MgLa₂TiO₆ (space group R3̄) was studied in SOGGA11 (remark: doubtful: it includes the strain energy of another functional's geometry), where its ΔH_f equals -2.81 eV per atom.

cubic sodium bromide (100) covered by orthorhombic Pd₃B(110) was studied in r2SCAN+rVV10 with HSE06 band edges (remark: this method failed a lab check: a barrier's change between two metals on one substrate), where its Schottky barrier Φ_n equals 2.08 eV and its Schottky barrier Φ_p equals 3.25 eV.

ordered Sr₂Ge₀.₅Sn₀.₅ (space group R3̄m) was studied in hybrid DFT (HSE06), where its calculated direct band gap equals 0.811 eV.

Within r2SCAN + SOC, CsGa₃ (space group I4̄m2) (remark: The undoped crystal's own electrons and holes change the coefficient by 10 μV/K or more up to 10¹⁹ per cm³ at 600 K and up to 10²⁰ at 900 K, and the second set's often at heavier doping and lower temperature too. Those values hang on the gap, and on giving electrons and holes the same relaxation time. r2SCAN usually makes a gap too narrow. HSE06 gives these bands a gap of 0.43 eV) is found to have a S_a (undoped, 300 K) of 84 μV/K, a S_a (undoped, 600 K) of 88 μV/K, a S_a (undoped, 900 K) of 64 μV/K, an undoped c-axis Seebeck coefficient at room temperature of -210 μV/K, an undoped c-axis Seebeck coefficient at 600 K of -160 μV/K and an undoped c-axis Seebeck coefficient at 900 K of -156 μV/K.

Within hybrid DFT (HSE06), CaNiF₄ (space group C2/c) is found to have a calculated E_g (direct) of 6.40 eV.

Within DFT (r2SCAN), PtZn₂Al (space group Pmmn) is found to have an absorption cross section per unit volume of a small sphere in water from 400 to 700 nm of 15 μm²/μm³ and an absorption cross section per unit volume of a small sphere in water from 700 to 1350 nm of 5.3 μm²/μm³.

CaCuGa₂Al (space group I4̄m2) was studied in DFT (r2SCAN), where its shear modulus equals 38.7 GPa, its elastic modulus (E) equals 98.7 GPa, its Poisson's ratio ν equals 0.28, its crystallographic density D_x equals 4.90 g/cm^3, its bulk modulus equals 72.5 GPa and its A^U equals 0.25.

a Pd₂NiAu(101̄0) slab (space group R3̄m) (7.9 Å film) was studied in HISS (remark: doubtful: the cells may be in different spin or electronic states, so their differences needn't come from the stated change), where its magnetization M equals 0.37 μB per atom.

BaCF (space group C2/m) was studied in DFT (r2SCAN), where its rms displacement of F along the a axis at 298 K equals 0.127 angstrom, its F rms displacement from equilibrium along b, ⟨u_b²⟩^(1/2), at 298 K equals 0.128 angstrom and its F c-axis RMS displacement at 298 K equals 0.132 angstrom.

Ag₂Au₈Zn (space group C2/m) was studied in DFT (r2SCAN), where its reflection dip wavelength λ_dip equals 420 nm and its reflectance at the dip minimum equals 39 %.

Within DFT (r2SCAN), ZnC₄H₄O₄ (space group C2) (remark: without LO-TO splitting) is found to have a highest optical phonon frequency at Γ of 3106 1/cm.

Ra₂ScIrO₆ (space group Fm3̄m) was studied in hybrid DFT (HSE06), where its highest Ir on-site moment magnitude within atom-centered spheres equals 0.90 Bohr magnetons and its highest O on-site moment magnitude within atom-centered spheres equals 0.12 Bohr magnetons.